* CrK2Br6 (Fm-3m, no. 225): r2SCAN+U+rVV10 E above hull 57 meV atom⁻¹, density of states at the Fermi energy 0.75 per eV per atom, bare Sommerfeld coefficient 15.93 mJ/(mol K²), ρ 3.86 g/cm^3
* NiCaAs2 (I4/mmm, no. 139): r2SCAN E above hull 49 meV atom⁻¹, cohesive energy 3.87 eV/atom, density of states at the Fermi energy 0.50 per eV per atom, bare Sommerfeld coefficient 4.68 mJ/(mol K²), ρ 5.38 g/cm^3
* SnVSb (Fddd, no. 70): r2SCAN E above hull 138 meV atom⁻¹, cohesive energy 3.54 eV/atom, density of states at the Fermi energy 0.43 per eV per atom, bare Sommerfeld coefficient 3.06 mJ/(mol K²), ρ 7.92 g/cm^3, heat of formation with spin-orbit effects included -0.042 eV/atom
* YIrGa4Al (P4/mmm): r2SCAN E above hull 92 meV atom⁻¹, cohesive energy 4.32 eV/atom, density of states at the Fermi energy 0.26 per eV per atom, bare Sommerfeld coefficient 4.27 mJ/(mol K²), ρ 7.70 g/cm^3, heat of formation with spin-orbit effects included -0.575 eV/atom